Computed values

HSE06 hybrid DFT predicts that Cu2Mn3V(PO4)6 in P1 has a calculated smallest direct gap of 2.41 eV.